formula & symmetry & functional & result \\
\hline
LuBiO3 & C2/c & r2SCAN & stiffness coefficient c$_{46}$ 13.7 GPa \\
Ta5Nb5Si6 & Cm & r2SCAN & stiffness coefficient c$_{11}$ 411 GPa; stiffness coefficient c$_{12}$ 116 GPa; stiffness coefficient c$_{13}$ 138 GPa; stiffness coefficient c$_{22}$ 355 GPa; stiffness coefficient c$_{23}$ 116 GPa; stiffness coefficient c$_{33}$ 409 GPa \\
orthorhombic Nb1 Pd4 Ti1 & Pmmm, orthorhombic & r2SCAN & stiffness coefficient c$_{11}$ 229 GPa; stiffness coefficient c$_{12}$ 202 GPa; stiffness coefficient c$_{13}$ 120 GPa; stiffness coefficient c$_{22}$ 253 GPa; stiffness coefficient c$_{23}$ 174 GPa; stiffness coefficient c$_{33}$ 301 GPa \\
triclinic Cu$_3$V$_2$F$_{12}$·12H$_2$O & P$\bar{1}$, triclinic & r2SCAN+U & stiffness coefficient c$_{45}$ -1.9 GPa; stiffness coefficient c$_{46}$ -0.8 GPa; stiffness coefficient c$_{56}$ 1.7 GPa \\
orthorhombic Dy5 In4 Pd2 & Pbam, orthorhombic & r2SCAN & stiffness coefficient c$_{44}$ 42.2 GPa; stiffness coefficient c$_{55}$ 51.2 GPa; stiffness coefficient c$_{66}$ 40.7 GPa \\
tetragonal Li2 P1 Se4 Tl1 & I$\bar{4}$2m, tetragonal & r2SCAN+rVV10 & stiffness coefficient c$_{11}$ 55.5 GPa; stiffness coefficient c$_{12}$ 30.2 GPa; stiffness coefficient c$_{13}$ 19.1 GPa; stiffness coefficient c$_{33}$ 34.9 GPa; stiffness coefficient c$_{44}$ 11.8 GPa; stiffness coefficient c$_{66}$ 22.2 GPa \\
CaZnAl & Imm2 & r2SCAN & stiffness coefficient c$_{44}$ 35.7 GPa; stiffness coefficient c$_{55}$ 55.7 GPa; stiffness coefficient c$_{66}$ 33.4 GPa \\
orthorhombic Al1 Ca1 Ga1 S4 & Cmcm, orthorhombic & r2SCAN & stiffness coefficient c$_{11}$ 108 GPa; stiffness coefficient c$_{12}$ 24.8 GPa; stiffness coefficient c$_{13}$ 24.0 GPa; stiffness coefficient c$_{22}$ 126 GPa; stiffness coefficient c$_{23}$ 40.6 GPa; stiffness coefficient c$_{33}$ 134 GPa \\